Simulation summary

1. Ni4Pd4Pt in I4/mmm: EAM (force field) unit cell volume 236.4 Å³, number of formula units Z 2